CoCrO4 in Cmcm / HSE12s / maximum atom-resolved spin moment: 2.735 Bohr magnetons
K2NaGaP2 in Ibam, at 300 K / r2SCAN+rVV10 / cubic anharmonic force as a percentage of the harmonic force at classical thermal displacements: 24 / percent of heat-carrying phonon scattering due to four-phonon processes: 9 / percentage of κ_lat carried by phonon coherences: 6
SrAu₂Ga₂ in #129 / DFT-r2SCAN / unit-cell parameter a: 4.499 angstrom / unit cell dimension c: 10.55 angstrom / crystal density: 9.652 g/cm^3 / average nearest-neighbor distance: 2.766 angstrom
NiTiO₃ in #155, -1.5% (0001) biaxial strain / DFT-PBEsol (remark: not the ground state) / maximum atom-resolved spin moment: 1.484 Bohr magnetons / strain energy: 4.497 meV/atom / mean in-plane normal stress in the tension-positive convention: -4.720 GPa; vs experiment: unstrained NiTiO3 (R-3): ordered moment 2.3 μB (for Ni, neutron diffraction)